CrFe2Sr5O10 (Fmm2) was studied in r²SCAN (remark: another spin order may be lower), where its total spin moment per formula unit equals 2.00 μB. SiP (C2/m) was studied in r²SCAN, where its net magnetic moment equals 0.00 μB/formula unit. Within r²SCAN, K2Sb2Co2O7 (C2/m) is found to have a total spin moment of 0.00 μB/formula unit. Hf5ScN5 (C2/m) was studied in r²SCAN, where its total magnetic moment per formula unit equals 0.00 μB. Within r2SCAN+rVV10, Ba2PbInO6 (C2/m) (remark: the magnetic order is undecided) is found to have a total moment μ_tot of 1.0 μB per formula unit. Within r2SCAN+rVV10, PdMn2O4 (P2_1/c) is found to have a total spin moment of 0.00 μB per formula unit. Within r2SCANh, Ga15Zn8BiGe8N32 (I-4) is found to have a magnetic moment of 0.00 μB/formula unit. V2Ir3Al (P4/mmm) was studied in r²SCAN, where its magnetic moment per formula unit equals 0.00 μB. Within DFT-LDA, Co3Fe3P4 (Pmm2) (remark: another spin order may be lower) is found to have a total moment μ_tot of 4.04 μB per formula unit. titanium dichloride (TiCl2) (Fm-3m) was studied in DFT-LDA (remark: another spin order may be lower), where its total magnetic moment equals 2.00 μB/formula unit. Na3La8CuNb4O24 (P-1) was studied in r²SCAN, where its magnetic moment per formula unit equals 0.00 μB. ThSmN2 (R-3m) was studied in r2SCAN+rVV10 (remark: 4f moments left out), where its total spin moment equals 0.00 μB per formula unit. Within GGA-PBEsol, Hf3Mn3Ru4Ir2 (P4/mmm) (remark: another spin order may be lower) is found to have a magnetic moment of 11.37 μB per formula unit. YMO (YMnO3) (P2_1/m) was studied in r2SCAN+U, where its total spin moment equals 0.00 μB per formula unit. Within r²SCAN, Ta2Cr3Fe (R-3m) is found to have a net magnetic moment of 3.37 μB/formula unit. Mo2Cu2O5 (Pmma) was studied in r²SCAN, where its total spin moment equals 0.01 μB per formula unit.